| crystal | space group | functional | E_above_hull [meV atom⁻¹] | cohesive energy of the solid [eV/atom] | DOS at E_F [per eV per atom] | band value of the electronic specific heat coefficient [mJ/(mol K²)] | ρ [g cm⁻³] |
|---|---|---|---|---|---|---|---|
| hexagonal ZrMnC | No. 189 | DFT (r2SCAN) | 427 | 5.75 | 0.49 | 3.45 | 7.14 |